Calculated properties

At the DFT (PBEsol) level, TiRh5 (Cmmm) shows a volume of the conventional unit cell of 164.0 Å³ and a number of atoms in the cell of 12.

At the hybrid DFT (HSE06) level, LaInAlGe2 (P3m1) shows a unit cell volume (5 atoms) of 121.6 Å³.

According to DFT (r2SCAN), Mn<sub>4</sub>NiBi<sub>2</sub> (I4/mcm) has a unit cell volume (Z = 4) of 539.0 Å³.

According to DFT (r2SCAN), KLiO<sub>2</sub> (C2) has a cell volume V of 102.6 Å³, a number of formula units Z of 2 and a volume per atom of 12.83 Å³.